{"compound": "Pm-3m BaZrO3(110) on R-3m NaInSe2(10-14)", "method": "r2SCAN+rVV10 with HSE06 band edges", "valence band offset of the film with respect to the substrate [eV]": -2.03, "conduction band offset of the film with respect to the substrate [eV]": 0.867}
{"compound": "C12H9CdN3O4", "space_group": "P-1, triclinic", "method": "r2SCAN+rVV10", "distance between the nearest carbon and hydrogen atoms [Å]": 1.08, "distance between the nearest carbon and oxygen atoms [Å]": 1.25, "distance between the nearest carbon and nitrogen atoms [Å]": 1.33, "distance between nearest nitrogen atoms [Å]": 1.33, "distance between the nearest cadmium and oxygen atoms [Å]": 2.25}
{"compound": "C12H14AgF6N6Sb", "space_group": "C2/c", "method": "r2SCAN+rVV10", "electron effective mass for density of states calculations [m_0]": 8.2, "electron effective density of states (Nc) at 300 K [cm⁻³]": 5.9e+20, "energy distance from the lowest conduction band to the next [eV]": 0.00, "hole effective mass [m_0]": 8.9, "DOS effective mass m*_DOS (holes) [m_0]": 12, "effective density of states in the valence band at 300 K [cm⁻³]": 1e+21}
{"compound": "silver calcium gallium telluride AgCa2GaTe4", "space_group": "I-42m, tetragonal", "method": "DFT (PBEsol)", "computed E_g^dir [eV]": 1.306}